Calculated properties

We ran r²SCAN on TiGe3 in Pmma, #51 and found that its cell volume per atom is 17.6 Å³/atom.
We ran r²SCAN+rVV10 with HSE06 band edges on a V_Zr center in ZrGeTe4 in Cmc2_1, #36 (defect formation energy minimized over growth conditions) and found that its formation energy with the Fermi level at midgap is 1.15 eV.
When Ba8ZrTi7O24 in I4mm, #107 is calculated with r²SCANh, the computed bandgap is 3.11 eV.
When TaPt9Zn2 in P4/mmm, #123 is calculated with r²SCAN, the EFG asymmetry parameter η at the Ta site is 0.00, the EFG tensor eigenvalue Vzz for Zn is 0.45 ×10²¹ V/m² and the EFG asymmetry parameter η at the Zn site is 0.00.
We ran r²SCAN on HfNi5Si in P4/mmm, #123 and found that its N(EF) including spin-orbit coupling is 0.24 per eV per atom and its cohesive energy per atom with spin-orbit coupling (SOC) is 5.23 eV/atom.
When amorphous SiN (atomic ratio Si:N = 76:24, ρ = 2.463 g/cm³) is calculated with r²SCAN+rVV10 (remark: a learned potential made the glass), the Young's modulus is 144.740 GPa, the ⟨CN⟩ is 3.733, the average bond length is 2.128 Å, the ΔE_form is -0.238 eV/atom and the mean normal stress (positive in compression) is -1.148 GPa.
When orthorhombic perovskite PrInO3 is calculated with r²SCAN, the electron effective mass for density of states calculations is 0.41 mₑ, the effective DOS Nc (T = 300 K) is 6.6e+18 cm^-3, the energy separation to the next conduction band is 1.96 eV, the hole eff. mass is 1.3 mₑ, the hole DOS mass mdh is 1.6 mₑ and the effective DOS Nv (T = 300 K) is 4.9e+19 cm^-3.
When ZrNb3O in P4/nmm, #129 (spin-orbit: if heavy) is calculated with r²SCAN with the coupling to phonons, the linear specific heat coefficient γel (r2SCAN, incl. any SOC correction) is 19.52 mJ/(mol K²).
We ran r²SCAN on MgTi4Se8 in R-3m, #166 and found that its average volume of magnesium atoms by Bader partitioning is 6.1 Å3, its average volume of titanium atoms by Bader partitioning is 9.9 Å3 and its average volume of selenium atoms by Bader partitioning is 30.7 Å3.
We ran r²SCAN+SOC on p-type carriers in BiAlF6 in R-3, #148 (remark: The holes are so heavy that they may hop rather than move in bands, which the calculation assumes) and found that its Seebeck coefficient S at T = 600 K and doping concentration 1e+18 cm⁻³ is 816 μV K⁻¹, its Seebeck coefficient S at T = 600 K and doping concentration 1e+19 cm⁻³ is 618 μV K⁻¹, its Seebeck coefficient S at T = 600 K and doping concentration 1e+20 cm⁻³ is 419 μV K⁻¹ and its Seebeck coefficient S at T = 600 K and doping concentration 1e+21 cm⁻³ is 220 μV K⁻¹.
We ran r²SCAN+rVV10 on Fr2LiCmBr6 in Fm-3m, #225 and found that its E_form is -2.03 eV/atom.
We ran r²SCAN on Ti3PdO in I4/mcm, #140 and found that its E_form is -1.41 eV/atom.